DFT results

- cubic aluminium antimonide (F4̄3m): r²SCAN+rVV10 volume of the unit cell (8 atoms) 233.6 Å³
- hexagonal yttrium magnesium gold oxide YMgAuO₃ (P6₃mc): r2SCAN unit cell volume 177.0 Å³, number of atoms in the cell 12, volume per atom 14.75 Å³
- rhombohedral strontium titanium hydride SrTiH₄ (R3̄m): r2SCAN unit cell volume (hexagonal axes, 18 atoms) 192.5 Å³, volume per atom 10.69 Å³
- hexagonal titanium tungsten ruthenium carbide TiWRuC (P6̄m2): PBEsol volume of the unit cell 99.39 Å³, number of atoms in the cell 8, volume per atom 12.42 Å³
- orthorhombic mercury zinc telluride Hg₃Zn₂Te₅ (Imm2): PET-MAD-S 1.6 (machine-learned potential) cell volume V 649.8 Å³, number of formula units Z 2, volume per atom 32.49 Å³
- Al5P2As2Sb (I-4m2): MACE-MPA-0 (machine-learned potential) cell volume 465.4 Å³, number of formula units Z 2
- monoclinic V-Rh-Cu compound VRh₄Cu₃ (C2/m): r2SCAN unit cell volume 413.4 Å³, number of atoms in the cell 32
- hexagonal Zr-Fe-Ga compound Zr₆FeGa₂ (P6̄2m): r2SCAN conventional cell volume (Z = 1) 179.2 Å³
- RbTlS (P3m1): PBEsol+D3(BJ) unit cell volume 94.78 Å³, number of formula units Z 1
- VCrGe2 (P4mm): r2SCAN cell volume V 58.52 Å³, number of formula units Z 1
- monoclinic copper titanium oxide Cu₂TiO₅ (P2₁/m): r2SCAN cell volume V 164.6 Å³, number of atoms in the cell 16, volume per atom 10.29 Å³
- orthorhombic Hf-Fe-Ni compound Hf₆FeNi (Fmmm): PBEsol unit cell volume (32 atoms) 579.4 Å³